First-principles data

Formula  Space group  Case  Method  Result  lab value
Ag$_{4}$Sn$_{3}$Se$_{8}$  R$\bar{3}$m  -  r2SCAN+rVV10  vibrational entropy (50 K) 117 J/(mol K); vibrational entropy (100 K) 280 J/(mol K); vibrational entropy (200 K) 506 J/(mol K); vibrational entropy (298 K) 648 J/(mol K); vibrational entropy (600 K) 904 J/(mol K); vibrational entropy (1000 K) 1095 J/(mol K)  -
Mg2Pt2Ge  C2/c  -  r²SCAN  energy above hull 9 meV/atom; cohesive energy 4.48 eV/atom; states at Fermi level 0.36 per eV per atom; unenhanced Sommerfeld coefficient 4.25 mJ/(mol K²); density 9.73 g/cm³; formation energy with spin-orbit coupling -0.722 eV/atom  -
calcium gallium sulfide (CaGa2S4)  Fddd  -  r²SCAN  vibrational entropy (50 K) 18.2 J/(mol K); vibrational entropy (100 K) 61.6 J/(mol K); vibrational entropy (200 K) 142.1 J/(mol K); vibrational entropy (298 K) 201.6 J/(mol K); vibrational entropy (600 K) 317.1 J/(mol K); vibrational entropy (1000 K) 404.6 J/(mol K)  -
Rh$_{2}$CuZn  C2/m  -  r²SCAN  energy above hull 80 meV/atom; cohesive energy 4.20 eV/atom; states at Fermi level 0.83 per eV per atom; unenhanced Sommerfeld coefficient 7.84 mJ/(mol K²); density 10.55 g/cm³  -
vanadium aluminium carbide MAX phase (V2AlC)  -  uniaxial strain ε = -3% along [11$\bar{2}$0]  PBEsol+DMFT  electronic heat capacity coefficient γ 7.124 mJ/(mol K²)  unstrained V2AlC (MAX phase, P63/mmc): Sommerfeld coefficient = 9.08 mJ/(mol K²) (low-temperature heat capacity)
KLiHfCl$_{6}$  P$\bar{3}$1c  -  r2SCAN+rVV10  isochoric heat capacity (50 K) 80.1 J/(mol K); isochoric heat capacity (100 K) 144.9 J/(mol K); isochoric heat capacity (200 K) 195.3 J/(mol K); isochoric heat capacity (298 K) 210.6 J/(mol K); isochoric heat capacity (600 K) 220.5 J/(mol K); isochoric heat capacity (1000 K) 223.2 J/(mol K)  -
Sr$_{2}$Pt$_{8}$Ge  Amm2  -  r²SCAN  energy above hull 0.0 meV/atom; cohesive energy 5.52 eV/atom; states at Fermi level 0.48 per eV per atom; unenhanced Sommerfeld coefficient 12.5 mJ/(mol K²); density 14.32 g/cm³; formation energy with spin-orbit coupling -0.668 eV/atom  -
wurtsalt ZnZrN$_{2}$  -  temperature: 300  self-consistent phonons (a learned potential corrected by r2SCAN, on DFT's structure as the potential relaxed it when warm)  vibrational free energy at 300 K by SCPH in a potential corrected to r2SCAN 33.7 meV per atom; vibrational entropy at 300 K by SCPH in a potential corrected to r2SCAN 82.0 J/(mol K); temperature from which it is stable by SCPH in a potential corrected to r2SCAN 0.0 K; anharmonicity σ, without zero-point motion, at 300 K by SCPH in a potential corrected to r2SCAN 0.22  -
Y$_{2}$Ir$_{4}$GaSn$_{3}$  P$\bar{4}$m2  -  r²SCAN  energy above hull 104 meV/atom; cohesive energy 5.54 eV/atom; states at Fermi level 0.62 per eV per atom; unenhanced Sommerfeld coefficient 14.7 mJ/(mol K²); density 11.25 g/cm³; formation energy with spin-orbit coupling -0.593 eV/atom  -
Y$_{2}$NiPd  Pmc2$_{1}$  -  r²SCAN  energy above hull 18 meV/atom; cohesive energy 4.88 eV/atom; states at Fermi level 0.71 per eV per atom; unenhanced Sommerfeld coefficient 6.68 mJ/(mol K²); density 6.72 g/cm³  -
Zr4Ag3Au  P4mm  -  r²SCAN  energy above hull 0.0 meV/atom; cohesive energy 4.60 eV/atom; states at Fermi level 0.55 per eV per atom; unenhanced Sommerfeld coefficient 10.32 mJ/(mol K²); density 9.21 g/cm³; formation energy with spin-orbit coupling -0.257 eV/atom  -
Hg3Ga2S6  R3  -  r2SCAN+rVV10, quasi-harmonic to first order, at constant pressure, with the electrons' part, if any  heat capacity at constant pressure at 300 K by r2SCAN 253 J/(mol K)  -
Cu$_{5}$Au$_{6}$Si  Immm  -  r²SCAN  energy above hull 48 meV/atom; cohesive energy 3.73 eV/atom; states at Fermi level 0.29 per eV per atom; unenhanced Sommerfeld coefficient 8.2 mJ/(mol K²); density 14.39 g/cm³; formation energy with spin-orbit coupling -0.015 eV/atom  -
TaMoCN  Pmn2$_{1}$  -  PBEsol+DMFT  electronic heat capacity coefficient γ 4.504 mJ/(mol K²)  -
Na2Os2O7  Imma  -  r²SCAN  energy above hull 0.0 meV/atom; cohesive energy 4.88 eV/atom; states at Fermi level 0.21 per eV per atom; unenhanced Sommerfeld coefficient 5.5 mJ/(mol K²); density 6.66 g/cm³; formation energy with spin-orbit coupling -1.405 eV/atom  -
Ti6NSe2  C2/m  -  r²SCAN  energy above hull 45 meV/atom; cohesive energy 5.28 eV/atom; states at Fermi level 0.52 per eV per atom; unenhanced Sommerfeld coefficient 11.16 mJ/(mol K²); density 5.80 g/cm³  -
TaNbGaB  P$\bar{3}$m1  -  r²SCAN  energy above hull 116 meV/atom; cohesive energy 6.39 eV/atom; states at Fermi level 0.22 per eV per atom; unenhanced Sommerfeld coefficient 2.08 mJ/(mol K²); density 9.82 g/cm³; formation energy with spin-orbit coupling -0.543 eV/atom  -
BaAg2Se2  Pnma  -  r2SCAN+rVV10  vibrational entropy (50 K) 48.5 J/(mol K); vibrational entropy (100 K) 109.0 J/(mol K); vibrational entropy (200 K) 187.0 J/(mol K); vibrational entropy (298 K) 235.0 J/(mol K); vibrational entropy (600 K) 321.0 J/(mol K); vibrational entropy (1000 K) 384.5 J/(mol K)  -
Mg$_{3}$Rh$_{2}$AuIn$_{3}$  P$\bar{6}$2m  -  r²SCAN  energy above hull 58 meV/atom; cohesive energy 3.40 eV/atom; states at Fermi level 0.44 per eV per atom; unenhanced Sommerfeld coefficient 9.27 mJ/(mol K²); density 8.38 g/cm³; formation energy with spin-orbit coupling -0.450 eV/atom  -
Pd$_{2}$Pt$_{3}$Ni$_{2}$  Fmm2  -  PBEsol+DMFT  electronic heat capacity coefficient γ 47.894 mJ/(mol K²)  -
Ti$_{5}$Co$_{8}$Rh$_{2}$In$_{5}$  I4/mmm  -  r2SCAN+DMFT at 600 K with a fixed double counting  magnetic ions' share of the states at the poorer edge of the gap by DMFT, taken as 0 if there is no gap or a wide band sets it 0.00 %; electronic heat capacity coefficient by DMFT 104 mJ/(mol K²)  -
Hf2Co3Si  P63/mmc  -  r²SCAN  energy above hull 41 meV/atom; cohesive energy 5.78 eV/atom; states at Fermi level 0.73 per eV per atom; unenhanced Sommerfeld coefficient 10.38 mJ/(mol K²); density 11.65 g/cm³; formation energy with spin-orbit coupling -0.529 eV/atom  -
Ni$_{2}$CuAuZn$_{4}$  R$\bar{3}$m  -  r²SCAN  energy above hull 44 meV/atom; cohesive energy 2.98 eV/atom; states at Fermi level 0.37 per eV per atom; unenhanced Sommerfeld coefficient 7.04 mJ/(mol K²); density 10.36 g/cm³; formation energy with spin-orbit coupling -0.177 eV/atom  -
Mn$_{3}$B  I$\bar{4}$  -  r²SCAN  energy above hull 88 meV/atom; cohesive energy 4.12 eV/atom; states at Fermi level 0.46 per eV per atom; unenhanced Sommerfeld coefficient 4.36 mJ/(mol K²); density 7.14 g/cm³  -